Calculated properties

compound  space group  functional  result
Bi3AsTe6  R3m, #160  optB86b-vdW  unit cell volume (hexagonal axes, 30 atoms) 987.0 Å³
orthorhombic Bi2Se3  Pnma, #62  DFT (PBEsol)  cell volume V (20 atoms) 549.0 Å³
Rh7W  Fm-3m, #225  r2SCAN meta-GGA  unit cell volume (32 atoms) 444.8 Å³; volume per atom 13.90 Å³
MAX-phase GaMo2C  -  DFT-LDA  unit cell volume 102.5 Å³; number of formula units Z 2
AlSiP  P3m1, #156  DFT-LDA  unit-cell volume 119.7 Å³; number of formula units Z 2
Ir4Sc3HfCa2  C222, #21  r2SCAN meta-GGA  conventional cell volume 434.2 Å³; number of formula units Z 2; volume per atom 21.71 Å³
Rh3Ni3LuAs4  P-6m2, #187  r2SCAN meta-GGA  volume of the unit cell 158.6 Å³; number of formula units Z 1; volume per atom 14.42 Å³
InFe5  P-3m1, #164  SOGGA11  unit-cell volume (Z = 1) 83.46 Å³
CrPtAl  P63/mmc  r2SCAN meta-GGA  volume of the conventional unit cell 88.26 Å³; number of atoms in the cell 6
Os2Ru4Nd3P6  I4/mmm, #139  r2SCAN meta-GGA  conventional cell volume (30 atoms) 505.5 Å³; volume per atom 16.85 Å³
Ni2B  I4/mcm, #140  DFT (PBE)  unit cell volume 105.6 Å³; number of formula units Z 4; volume per atom 8.801 Å³
V4SnO12  C2, #5  r2SCAN meta-GGA  cell volume (34 atoms) 501.2 Å³
SnGe3  P-6m2  r2SCAN meta-GGA  unit cell volume 206.5 Å³; number of formula units Z 2
La2MgCa  P4mm, #99  DFT (PBEsol)  cell volume V (Z = 1) 131.7 Å³
AlInSrSe4  P4/nbm, #125  MACE-MPA-0 (machine-learned potential)  cell volume V (Z = 2) 416.6 Å³
Heusler Co2MnSi  Fm-3m, #225  MACE-MPA-0 (machine-learned potential)  cell volume 176.2 Å³; number of formula units Z 4
monoclinic Ga2S3  -  r2SCAN meta-GGA  volume of the unit cell (20 atoms) 436.8 Å³; volume per atom 21.84 Å³
ZnRbCl3  P63/mmc, #194  optB88-vdW  unit cell volume (Z = 2) 255.4 Å³
LaRhPdP  Cmcm  r2SCAN meta-GGA  volume of the unit cell (16 atoms) 301.9 Å³
Ti2Si3C5  P3m1, #156  DFT (PBE)  cell volume (Z = 1) 115.5 Å³
GaInSc2S6  R3, #146  DFT-LDA  cell volume (hexagonal axes) 598.8 Å³; number of formula units Z 3; volume per atom 19.96 Å³
MnAs2O6  P-31m  DFT (PBEsol)  unit cell volume 95.52 Å³; number of formula units Z 1
Al4CuCo2  R-3m, #166  MACE-MPA-0 (machine-learned potential)  volume of the unit cell (hexagonal axes, Z = 3) 275.1 Å³
AlZn2  I4/mmm, #139  r2SCAN meta-GGA  conventional cell volume 93.98 Å³; number of atoms in the cell 6; volume per atom 15.66 Å³